Au₃CoTh₂ in P6̄m2 was studied in DFT-PBEsol, where its volume of the unit cell (6 atoms) equals 127.3 Å³.
Ni₆CoFe in P4/mmm was studied in DFT-PBEsol, where its conventional cell volume equals 84.12 Å³ and its number of formula units Z equals 1.
Within DFT-r2SCAN, ScAlB2N4 in Pm is found to have a unit-cell volume of 70.61 Å³, a number of formula units Z of 1 and a volume per atom of 8.827 Å³.
Within DFT-PBE, AgPd₃ in I4/mmm is found to have a unit cell volume of 128.2 Å³, a number of atoms in the cell of 8 and a volume per atom of 16.02 Å³.
Cs₄SnS₃H₆Se₃ in R3c was studied in DFT-HSE06, where its unit cell volume (hexagonal axes, 102 atoms) equals 3363 Å³.
Within r²SCAN+rVV10, SnGe₃Te₄ in R3̄m is found to have a unit-cell volume (hexagonal axes) of 1443 Å³ and a number of atoms in the cell of 48.
ZrYN in P3̄m1 was studied in rev-vdW-DF2, where its volume of the unit cell equals 109.8 Å³ and its number of formula units Z equals 2.
Al₂AgNaO₄ in Pc was studied in DFT-HSE06, where its unit cell volume (Z = 2) equals 201.9 Å³ and its volume per atom equals 12.62 Å³.
MoCsBr₃ in I4/mcm was studied in r²SCAN+U+rVV10, where its conventional cell volume (20 atoms) equals 678.0 Å³.
Sc6Ni7Zn8Al8 in Fm-3m was studied in DFT-PBE, where its cell volume (116 atoms) equals 1761 Å³.
Within DFT-PBEsol, Sc₂Te in P3̄m1 is found to have a cell volume of 76.01 Å³, a number of formula units Z of 1 and a volume per atom of 25.34 Å³.
TaCs₂SbO₆ in P2₁/m was studied in DFT-r2SCAN, where its volume of the unit cell (Z = 2) equals 406.8 Å³.